Computed values

GGA-PBEsol run on MnFeB (P63mc) finished: magnetic moment = 0.00 μB per formula unit
r²SCAN run on Heusler LiAg2Sn finished: magnetic moment = 0.00 μB per formula unit
HISS run on PuSi (Pnma, no. 62) finished: total magnetic moment = 5.78 μB/formula unit
r²SCAN run on Ba4SrAu (P21/m) finished: net moment = 0.71 μB/formula unit
r²SCAN run on SrCo2Al9 (I41/amd) finished: total moment μ_tot = 0.00 μB per formula unit
MS1 run on Rb2MnI6 (Fm-3m, no. 225) (remark: other calculations of this phase find no net moment) finished: total spin moment = 3.00 μB/formula unit
r²SCAN run on Li2Zr2Rh2TlBi (I-42d) finished: total magnetic moment = 0.00 μB/formula unit
BEEF-vdW run on PbInIBr2 (P-1, no. 2) finished: net moment = 0.00 μB/formula unit
r²SCAN run on PrPt2H2 (P6/mmm, no. 191) (remark: 4f moments left out) finished: total moment μ_tot = 0.00 μB per formula unit
r2SCANh run on Cu8Cd7PdAl8S24 (Cm, no. 8) finished: total spin moment per formula unit = 0.00 μB
r2SCAN+rVV10 run on Na2W2O7 (Cmce, no. 64) finished: total spin moment per formula unit = 0.00 μB
HSE06+D3 run on AgSbTe3 (C2/m, no. 12) finished: magnetic moment = 0.00 μB/formula unit
DFT-LDA run on ScVCr2O6 (R3) (remark: not the ground state) finished: magnetic moment per formula unit = 7.94 μB
r²SCAN run on CoIr5 (C2/m, no. 12) finished: magnetic moment = 0.00 μB/formula unit
r²SCAN run on WMoO6 (P3m1, no. 156) finished: net magnetic moment = 0.00 μB per formula unit
PBEsol+SOC run on CoRhF6 (R-3, no. 148) finished: net magnetic moment = 3.99 μB per formula unit